DFT results

| formula | symmetry | functional | conventional cell volume (Z = 1) [Å³] |
|---|---|---|---|
| Nb2Mo5Co | Pmmm | HSE | 124.2 |